Q: What does r²SCAN give for the (100) face of Ga2Rh3Sc (Cmmm)?
A: The vacuum work function is 4.44 eV.

Task: estimate the r2SCAN+rVV10 result for Bi2Mg2Sr (P-3m1).
Answer: Pugh's ductility index (B/G) 1.46, longitudinal speed of sound 3.55 km s⁻¹, sound velocity v_T (shear mode) 2.13 km s⁻¹, average sound velocity 2.35 km s⁻¹, θ_Debye 221 K and glass limit of κ_lat 0.43 W/m-K

Q: What does r²SCAN give for the (0001) face of F6IrZn (R-3) (outermost layer half a plane of Zn, subsurface 3 F, from the bulk band edges)?
A: The surface electron affinity is 7.39 eV.

Q: What does r2SCANh give for B1 sodium fluoride (at the r²SCAN equilibrium geometry)?
A: The calculated minimum direct band gap is 8.33 eV.
Experiment gives NaF (Fm-3m) a band gap of 11.6 eV (NaCl structure).